Simulation summary

Task: estimate the r²SCAN result for tetragonal Mn₃Ge.
Answer: energy above hull 0.0 meV/atom, cohesive energy 3.55 eV/atom, states at Fermi level 0.48 per eV per atom, unenhanced Sommerfeld coefficient 4.52 mJ/(mol K²) and density 7.68 g/cm³
Experiment gives Mn3Ge (phase not stated) a Sommerfeld coefficient of 22.48 mJ/(mol K²) (single crystal, fit over 2-15 K, low-temperature specific heat).

Task: estimate the PBEsol+DMFT result for hexagonal Zr₂FeSi₃ (space group P6₃/mmc).
Answer: electronic heat capacity coefficient γ 11.976 mJ/(mol K²)

Q: What does r²SCAN give for rhombohedral Fe₄Ru₈GaSi₃ (space group R3̄m)?
A: The energy above hull is 0.0 meV/atom, the cohesive energy is 5.77 eV/atom, the states at Fermi level is 0.64 per eV per atom, the unenhanced Sommerfeld coefficient is 24.3 mJ/(mol K²) and the density is 9.63 g/cm³.

Q: What does r²SCAN+rVV10 give for amorphous hafnium lutetium oxynitride (Lu/(Hf+Lu) = 0.16, N/(N+O) = 0.5) (remark: a learned potential made the glass)?
A: The vibrational entropy at 300 K is 2.60 k_B per atom and the zero-point energy is 65.6 meV/atom.

Q: What does r²SCAN+rVV10 give for amorphous Ge₀.₂₇As₀.₁₉Te₀.₅₄ (remark: a learned potential made the glass)?
A: The vibrational entropy at 300 K is 5.44 k_B per atom and the zero-point energy is 22.0 meV/atom.

Task: estimate the r²SCAN result for cubic ScCoPdIn (space group F4̄3m).
Answer: energy above hull 42 meV/atom, cohesive energy 4.38 eV/atom, states at Fermi level 0.33 per eV per atom, unenhanced Sommerfeld coefficient 3.12 mJ/(mol K²) and density 8.16 g/cm³

Q: What does r²SCAN give for cubic Pt₇Sb (space group Fm3̄m)?
A: The energy above hull is 34 meV/atom, the cohesive energy is 5.39 eV/atom, the states at Fermi level is 1.17 per eV per atom, the unenhanced Sommerfeld coefficient is 22.00 mJ/(mol K²), the density is 19.4 g/cm³ and the formation energy with spin-orbit coupling is -0.076 eV/atom.

Q: What does r²SCAN give for tetragonal RuRh₂ (space group I4/mmm)?
A: The energy above hull is 9 meV/atom, the cohesive energy is 5.72 eV/atom, the states at Fermi level is 0.93 per eV per atom, the unenhanced Sommerfeld coefficient is 6.57 mJ/(mol K²) and the density is 12.45 g/cm³.

Q: What does a learned potential, harmonic, at constant volume, without any electrons' part, on a structure that the potential relaxed and DFT didn't give for monoclinic Ca₂Nb₂O₇ (space group Cc)?
A: The harmonic heat capacity at 298 K by a learned potential is 212 J/(mol K).
When Ca2Nb2O7 (phase not stated) is measured, the heat capacity is 218.1 J/(mol K) (298.15 K).

Task: estimate the r²SCAN result for tetragonal TiNbAl₂ (space group I4̄m2).
Answer: energy above hull 54 meV/atom, cohesive energy 4.95 eV/atom, states at Fermi level 0.66 per eV per atom, unenhanced Sommerfeld coefficient 6.24 mJ/(mol K²) and density 4.91 g/cm³

Task: estimate the r²SCAN+U result for orthorhombic MgW₂O₆ (space group Pmn2₁).
Answer: isochoric heat capacity (50 K) 20.7 J/(mol K), isochoric heat capacity (100 K) 64.8 J/(mol K), isochoric heat capacity (200 K) 134.1 J/(mol K), isochoric heat capacity (298 K) 170.1 J/(mol K), isochoric heat capacity (600 K) 207.0 J/(mol K) and isochoric heat capacity (1000 K) 217.8 J/(mol K)

Q: What does r²SCAN give for cubic Lu₂Ta₂O₇ (space group Fd3̄m)?
A: The energy above hull is 126 meV/atom, the cohesive energy is 7.34 eV/atom, the states at Fermi level is 0.09 per eV per atom, the unenhanced Sommerfeld coefficient is 2.3 mJ/(mol K²), the density is 10.48 g/cm³ and the formation energy with spin-orbit coupling is -3.298 eV/atom.

Task: estimate the PBEsol+DMFT result for monoclinic FeNb₂S₆ (space group Cc).
Answer: electronic heat capacity coefficient γ 28.485 mJ/(mol K²)

Task: estimate the r²SCAN result for monoclinic La₃CuAl (space group C2/m).
Answer: energy above hull 34 meV/atom, cohesive energy 4.08 eV/atom, states at Fermi level 0.85 per eV per atom, unenhanced Sommerfeld coefficient 10.00 mJ/(mol K²) and density 5.98 g/cm³

Q: What does r²SCAN give for Ba6NiPtAu2 (space group R3)?
A: The energy above hull is 93 meV/atom, the cohesive energy is 3.41 eV/atom, the states at Fermi level is 0.46 per eV per atom, the unenhanced Sommerfeld coefficient is 10.8 mJ/(mol K²), the density is 5.96 g/cm³ and the formation energy with spin-orbit coupling is -0.447 eV/atom.

Task: estimate the r²SCAN result for orthorhombic Rh₄SnAs₃ (space group Imm2).
Answer: energy above hull 49 meV/atom, cohesive energy 4.72 eV/atom, states at Fermi level 0.36 per eV per atom, unenhanced Sommerfeld coefficient 6.72 mJ/(mol K²), density 9.52 g/cm³ and formation energy with spin-orbit coupling -0.510 eV/atom

Task: estimate the r²SCAN, harmonic result for rhombohedral Sr₆ScAl(BO₃)₆ (space group R3̄).
Answer: ratio of the lowest phonon gap's upper edge to its lower (1 if there is no gap) by r2SCAN 1.18, zero-point energy by r2SCAN 90.9 meV per atom and vibrational entropy at 298 K by r2SCAN 550 J/(mol K)

Task: estimate the r²SCAN result for hexagonal CaMg₃Cu₂ (space group P6/mmm).
Answer: energy above hull 59 meV/atom, cohesive energy 2.57 eV/atom, states at Fermi level 0.46 per eV per atom, unenhanced Sommerfeld coefficient 6.48 mJ/(mol K²) and density 3.22 g/cm³

Task: estimate the r²SCAN result for tetragonal Y₂Cu₂In (space group P4/mbm).
Answer: vibrational entropy (50 K) 26.5 J/(mol K), vibrational entropy (100 K) 79.5 J/(mol K), vibrational entropy (200 K) 154.5 J/(mol K), vibrational entropy (298 K) 202.0 J/(mol K), vibrational entropy (600 K) 288.0 J/(mol K) and vibrational entropy (1000 K) 351.0 J/(mol K)

Q: What does r²SCAN give for tetragonal Ni₂GaSi (space group P4/mmm)?
A: The energy above hull is 100 meV/atom, the cohesive energy is 4.57 eV/atom, the states at Fermi level is 0.24 per eV per atom, the unenhanced Sommerfeld coefficient is 2.24 mJ/(mol K²) and the density is 7.83 g/cm³.

Q: What does r²SCAN give for tetragonal LaTaNbRu₂ (space group I4̄m2)?
A: The energy above hull is 86 meV/atom, the cohesive energy is 6.45 eV/atom, the states at Fermi level is 0.73 per eV per atom, the unenhanced Sommerfeld coefficient is 8.55 mJ/(mol K²), the density is 9.79 g/cm³ and the formation energy with spin-orbit coupling is -0.268 eV/atom.

Q: What does PBEsol+DMFT give for orthorhombic Ti₆CrCo₅ (space group Cmmm)?
A: The electronic heat capacity coefficient γ is 44.48 mJ/(mol K²).

Task: estimate the r²SCAN result for tetragonal BaRuPF (space group P4/nmm).
Answer: energy above hull 10 meV/atom, cohesive energy 5.38 eV/atom, states at Fermi level 0.18 per eV per atom, unenhanced Sommerfeld coefficient 1.72 mJ/(mol K²) and density 6.13 g/cm³

Q: What does r²SCAN give for cubic K₂ThTeO₆ (space group Fm3̄m)?
A: The vibrational entropy (50 K) is 17 J/(mol K), the vibrational entropy (100 K) is 67 J/(mol K), the vibrational entropy (200 K) is 163 J/(mol K), the vibrational entropy (298 K) is 238 J/(mol K), the vibrational entropy (600 K) is 393 J/(mol K) and the vibrational entropy (1000 K) is 515 J/(mol K).

Q: What does r²SCAN give for cubic Ra₂SmReO₆ (space group Fm3̄m)?
A: The energy above hull is 0.0 meV/atom, the states at Fermi level is 0.43 per eV per atom, the unenhanced Sommerfeld coefficient is 10.1 mJ/(mol K²), the density is 9.37 g/cm³, the net moment without 4f moments is 0.00 μB per formula unit and the formation energy with spin-orbit coupling is -2.791 eV/atom.

Q: What does r²SCAN+rVV10 give for Ba2Bi4Sb (space group I4/mmm)?
A: The energy above hull is 140 meV/atom, the cohesive energy is 3.07 eV/atom, the states at Fermi level is 0.62 per eV per atom, the unenhanced Sommerfeld coefficient is 10.22 mJ/(mol K²), the density is 8.04 g/cm³ and the formation energy with spin-orbit coupling is -0.607 eV/atom.

Q: What does r²SCAN+rVV10 give for monoclinic Sr₂Pt (space group C2/m)?
A: The energy above hull is 28 meV/atom, the cohesive energy is 3.98 eV/atom, the states at Fermi level is 0.45 per eV per atom, the unenhanced Sommerfeld coefficient is 3.18 mJ/(mol K²), the density is 5.86 g/cm³ and the formation energy with spin-orbit coupling is -0.605 eV/atom.

Task: estimate the PBEsol+DMFT result for cubic MnGa₁₂ (space group Im3̄).
Answer: electronic heat capacity coefficient γ 14.53 mJ/(mol K²)

Q: What does a learned potential, harmonic, at constant volume, without any electrons' part, on a structure that the potential relaxed and DFT didn't give for orthorhombic YNiC₂ (space group Amm2) (element: Y)?
A: The harmonic heat capacity at 298 K by a learned potential is 74.0 J/(mol K).

Task: estimate the r²SCAN+U result for rock-salt MnO.
Answer: isochoric heat capacity (50 K) 5.8 J/(mol K), isochoric heat capacity (100 K) 19.8 J/(mol K), isochoric heat capacity (200 K) 36.6 J/(mol K), isochoric heat capacity (298 K) 42.8 J/(mol K), isochoric heat capacity (600 K) 48.0 J/(mol K) and isochoric heat capacity (1000 K) 49.2 J/(mol K)
Measurements on it find a heat capacity of 45.4 J/(mol K) (298 K).

Q: What does PBEsol+DMFT give for tetragonal RhPt (space group P4/nmm)?
A: The electronic heat capacity coefficient γ is 9.152 mJ/(mol K²).

Q: What does r²SCAN, harmonic, at constant volume give for double perovskite Ba₂ScNbO₆?
A: The harmonic heat capacity at 298 K by r2SCAN is 204 J/(mol K).